{"compound": "Cs2SnBrCl3I2", "space_group": "Fmm2, no. 42", "method": "SevenNet-0 (machine-learned potential)", "cell volume V [Å³]": 1466, "number of formula units Z": 4}